DFT results

| crystal | space group | theory | result |
|---|---|---|---|
| ZrW2C | P6_3/mmc | HSE12s+SOC | volume of the unit cell 118.4 Å³; number of formula units Z 2 |
| Ge5Sn | I-4m2 | GGA-PBEsol | unit cell volume 296.1 Å³; number of formula units Z 2 |
| BeHgSn2As4 | I-4 | GGA-PBEsol | unit cell volume 396.9 Å³; number of formula units Z 2 |
| BAl2N3 | P63mc | GGA-PBEsol | unit-cell volume 107.9 Å³; number of atoms in the cell 12 |
| rock-salt hafnium nitride | Fm-3m | AM05 | unit cell volume 90.17 Å³; number of formula units Z 4 |
| YScGe2O7 | C2 | r²SCAN | unit cell volume (Z = 2) 289.7 Å³ |
| VN2O7 | P2_1/c | r2SCAN+U+rVV10 | volume of the unit cell 1028 Å³; number of atoms in the cell 80 |
| BaPbZr2O6 | P4/mmm | LDA | unit cell volume 139.6 Å³; number of atoms in the cell 10; volume per atom 13.96 Å³ |